CoNi3Ag4Cu8 (space group P3m1) / PET-OMat-S (machine-learned potential) / cell volume (16 atoms) 210.5 Å³
Ca4SeTe3 (space group P-4m2) / PBE+D3 / cell volume V 291.1 Å³ / number of atoms in the cell 8
BaCa2Zn2MgCd (space group R3m) / SG4 / volume of the unit cell (hexagonal axes, Z = 3) 624.6 Å³
zircon-type LuVO4 / vdW-DF2 / unit cell volume (24 atoms) 327.8 Å³
Zn2W3O8 (space group P63mc) / r²SCANh / unit cell volume 286.3 Å³ / number of formula units Z 2 / volume per atom 11.01 Å³
Dy5Pd2Pt (space group Cmcm) / DFT (r2SCAN) / unit cell volume 760.6 Å³ / number of atoms in the cell 32 / volume per atom 23.77 Å³
Hf2VRh (space group Cmmm) / DFT-PBEsol / unit cell volume (16 atoms) 272.8 Å³
La2ZnO4 (space group Cmce) / DFT (r2SCAN) / volume of the unit cell (28 atoms) 392.8 Å³
zinc-blende InP / DFT-PBE / conventional cell volume 214.5 Å³ / number of formula units Z 4
SrCaAgSb (space group F-43m) / WC / volume of the unit cell 444.8 Å³ / number of formula units Z 4
La3LuSe6 (space group Pnnm) / RPBE / volume of the unit cell 1139 Å³ / number of atoms in the cell 40
BaPbSb (space group R-3m) / r²SCAN+rVV10 / cell volume (hexagonal axes) 769.0 Å³ / number of formula units Z 6
L12 FePt3 / DFT (r2SCAN) / cell volume V 58.60 Å³ / number of formula units Z 1 / volume per atom 14.65 Å³
Hf4ZrCN4 (space group Imm2) / DFT-PBEsol / unit cell volume 232.8 Å³ / number of formula units Z 2
AuAlSe2 (space group I-42d) / DFT-PBEsol / volume of the conventional unit cell 381.3 Å³ / number of atoms in the cell 16 / volume per atom 23.83 Å³
Cu2HgSnS4 (space group I-42m) / DFT-PBEsol / conventional cell volume (Z = 2) 334.1 Å³
Fe4Ni5Al10 (space group P4/m) / DFT (r2SCAN) / conventional cell volume (19 atoms) 234.7 Å³
NaScTe2 (space group R-3m) / r²SCAN+rVV10 / unit cell volume (hexagonal axes) 341.4 Å³ / number of formula units Z 3
Zr2Ru5Si2Sb (space group P4/mbm) / DFT (r2SCAN) / unit cell volume (Z = 2) 312.6 Å³
Al6N2P3As (space group P3m1) / DFT-PBEsol / cell volume V 205.8 Å³ / number of formula units Z 1 / volume per atom 17.15 Å³
γ-Ni31Si12 / HSE06+D3 / volume of the unit cell 437.7 Å³ / number of atoms in the cell 43
BeMgSn2As4 (space group I-42m) / DFT-PBEsol / conventional cell volume (Z = 2) 391.3 Å³
Au2Si (space group P63/mmc) / DFT-PBEsol / volume of the unit cell 99.93 Å³ / number of atoms in the cell 6
ThOSe (space group P4/nmm) / DFT-PBEsol / unit cell volume (6 atoms) 111.6 Å³ / volume per atom 18.60 Å³
InRhTiO5 (space group Cc) / DFT (r2SCAN) / cell volume (Z = 4) 348.5 Å³ / volume per atom 10.89 Å³
SrEuMg4Sb4 (space group P2/m) / DFT-PBEsol / conventional cell volume (10 atoms) 290.1 Å³ / volume per atom 29.01 Å³
Zn6S3Se2Te (space group R3m) / Stillinger-Weber (force field) / cell volume (hexagonal axes, Z = 3) 809.5 Å³
CdZnSe2 (space group P-4m2) / DFT (r2SCAN) / unit cell volume 102.6 Å³ / number of atoms in the cell 4
CrPd5Au6 (space group Immm) / PET-OMat-S (machine-learned potential) (remark: not the ground state) / volume of the conventional unit cell 396.4 Å³ / number of formula units Z 2
TaNb3Se2 (space group P4mm) / HSE06+D3(BJ) / cell volume 103.2 Å³ / number of formula units Z 1
Sc6Zr3SO2 (space group C2/m) / r²SCAN+D3(BJ) / cell volume 448.9 Å³ / number of atoms in the cell 24
AgBiSe2 (space group R3m) / DFT (LDA) / unit cell volume (hexagonal axes) 345.4 Å³ / number of atoms in the cell 12 / volume per atom 28.78 Å³